DFT results

## YZrTiN3 (P3m1, No. 156)
DFT-PBEsol results
modulus of rigidity (G): 154 GPa
Young modulus: 379 GPa

## SrInP (P3m1)
HLE17 results
directional harmonic mean hole mass ⟨1/mh*⟩⁻¹: 0.321 mₑ

## Nb (Fddd, No. 70), -0.75% biaxial strain parallel to (010)
GFN1-xTB (tight binding) results
remark: doubtful: it relaxed to a cell whose proportions differ from the given one's by over 8%
energy relative to the unstrained structure: 0.648 meV/atom
average in-plane stress (tensile positive): -0.878 GPa

## SrCaSn (Pnma, No. 62), Sn self-interstitial
r2SCAN with HSE06 band edges results
unpaired electron number in the q = +2 state: 0.00
unpaired electron number in the q = +1 state: 1
unpaired electron number in the q = 0 state: 0.00
unpaired electron number in the q = -1 state: 1
unpaired electron number in the q = -2 state: 0.00

## chalcopyrite MgGeP2(110)/tetragonal AgGaS2(110), coincidence cell 2
r2SCAN+rVV10 results
remark: this method missed its lab check
VBM of the film relative to the substrate: 0.36 eV
CBM of the film relative to the substrate: 0.47 eV

## HoAl3 (Pm-3m)
DFT-r2SCAN results
imaginary part of the dielectric constant due to interband transitions at 0.5 eV: 3.8
imaginary part of the dielectric constant due to interband transitions at 0.75 eV: 6.6
imaginary part of the dielectric constant due to interband transitions at 1 eV: 12
imaginary part of the dielectric constant due to interband transitions at 1.25 eV: 15
imaginary part of the dielectric constant due to interband transitions at 1.5 eV: 16
imaginary part of the dielectric constant due to interband transitions at 2 eV: 34

## SiTe3 (P4/mmm, No. 123)
DFT-r2SCAN results
atomic volume: 29.1 A^3/atom

## Sr2FeTcO6 (I4/m)
r2SCAN+U results
minimum Tc–O interatomic distance: 1.94 Å
minimum Fe–O interatomic distance: 2.00 Å
minimum Sr–O interatomic distance: 2.62 Å

## Na5MoO4N (Cmcm, No. 63)
r2SCAN shifted to the HSE06 gap results
n∞: 1.84
electronic part of the relative permittivity (εel): 3.38
refractive index n (λ = 589 nm): 1.89
Δn (long-wavelength limit): 0.084
birefringence value (Δn) at λ = 589 nm: 0.083
Abbe's number: 22

## SrBi2F8 (C2/m, No. 12), hole transport
HSE06+SOC results
Seebeck coefficient S at T = 600 K and doping concentration 1e+18 cm⁻³: 711 μV/K
Seebeck coefficient S at T = 600 K and doping concentration 1e+19 cm⁻³: 512 μV/K
Seebeck coefficient S at T = 600 K and doping concentration 1e+20 cm⁻³: 316 μV/K
Seebeck coefficient S at T = 600 K and doping concentration 1e+21 cm⁻³: 130 μV/K

## Ba2ZnGa5 (Cmcm)
DFT-r2SCAN results
imaginary part of the dielectric constant due to interband transitions at 0.5 eV: 29
imaginary part of the dielectric constant due to interband transitions at 0.75 eV: 26
imaginary part of the dielectric constant due to interband transitions at 1 eV: 26
imaginary part of the dielectric constant due to interband transitions at 1.25 eV: 26
imaginary part of the dielectric constant due to interband transitions at 1.5 eV: 28
imaginary part of the dielectric constant due to interband transitions at 2 eV: 21

## AlB2 (P6/mmm)
OFR2 results
D(E) averaged from about 0.4 eV below to about 0.4 eV above EF: 0.128 states/eV per atom

## Sc2RuNi (P4/mmm, No. 123)
SevenNet-0 (machine-learned potential) results
modulus of rigidity (Hill average): 21.60 GPa
polycrystalline Young's modulus (Hill): 61.18 GPa
elastic stiffness constant C11: 161.4 GPa
elastic stiffness constant C12: 90.21 GPa
elastic stiffness constant C13: 107.0 GPa
elastic stiffness constant C33: 169.1 GPa

## ThFe2Si2 (I4/mmm, No. 139), uniaxial strain ε = -3.6% along [100]
DFT-r2SCAN results
D(E) averaged from about 0.2 eV below to about 0.2 eV above EF: 0.616 states/eV per atom
energy relative to the unstrained structure: 13.85 meV/atom
uniaxial stress (+ tensile, − compressive): -7.797 GPa

## CaC4O4 (I4/mcm, No. 140)
DFT-r2SCAN results
atomic volume: 11.2 A^3/atom

## Sc5Co2In4 (Pbam)
DFT-r2SCAN results
K0: 82 GPa